P-6m2 InSe(0001) on Fm-3m LiI(100) / r²SCAN+rVV10 / work of separation: 0.179 J/m² / shortest distance across: 3.69 Å / interface dipole: 0.139 eV